First-principles data

Calculations on a film of trigonal BaMg2Bi2(10-11) on tetragonal AlInP2(100) [zincblende (110)] with r2SCAN+rVV10 yield a work of separation W_sep of 0.69 J/m², a shortest film–substrate distance of 2.52 Å and an interface dipole potential of -1.03 eV.

With r2SCAN+rVV10, we obtain for a film of cubic LiZn(111) on bcc Cr(111) a work of separation W_sep of 3.23 J/m², a shortest film–substrate distance of 2.59 Å and a contact potential V_c of -0.84 eV.

With r2SCAN+rVV10, we obtain for a film of orthorhombic AlTaO4(010) on orthorhombic ScAlN2(110) [wurtzite (10-10)] a work of separation W_sep of 2.79 J/m², a shortest film–substrate distance of 1.79 Å and an interface dipole potential of 0.31 eV.

With r2SCAN+rVV10, we obtain for a film of hexagonal GaS(0001) on trigonal CaMg2Sb2(0001) a work of separation W_sep of 0.257 J/m², a shortest film–substrate distance of 3.02 Å and an interface dipole potential of -0.0689 eV.

Calculations on a film of hexagonal GaN(10-10) on 6H SiC(0001)A, fit 2 with r2SCAN+rVV10 yield an ideal work of separation of 3.91 J/m², a shortest cross-interface distance d_min of 1.77 Å and an interface dipole energy of 0.32 eV.

With r2SCAN+rVV10, we obtain for Im-3m Li(100) on Pnma HfSi(210) a work of separation W_sep of 1.52 J/m², a shortest film–substrate distance of 2.42 Å and a contact potential V_c of -1.13 eV.

Calculations on a film of fcc Ag(100) on tetragonal PdS(001) with r2SCAN+rVV10 (remark: this method failed a lab check: work of separation) yield a work of separation W_sep of 1.65 J/m².

With r2SCAN+rVV10, we obtain for a film of fcc Au(111) on orthorhombic YF3(010) (remark: this method failed a lab check: work of separation) a work of separation W_sep of 0.38 J/m².

With r2SCAN+rVV10, we obtain for I4/mmm ZrH2(101) on Fm-3m Cu(111), fit 2 a work of separation W_sep of 2.51 J/m², a shortest film–substrate distance of 1.81 Å and a contact potential V_c of -1.17 eV.

With r2SCAN+rVV10, we obtain for a film of tetragonal Ta2Si(101) on cubic TaN(100), fit 2 a work of separation W_sep of 3.47 J/m², a shortest film–substrate distance of 2.10 Å and a contact potential V_c of 1.15 eV.

With r2SCAN+rVV10, we obtain for a film of cubic ZnSe(111)A on trigonal La2O3(0001) a work of separation W_sep of 1.13 J/m², a shortest film–substrate distance of 2.04 Å and an interface dipole potential of 1.14 eV.

Calculations on a film of fcc Pt(110) on cubic SrPd2(110), fit 3 with r2SCAN+rVV10 yield a work of separation W_sep of 3.90 J/m², a shortest film–substrate distance of 2.70 Å and a contact potential V_c of 1.62 eV.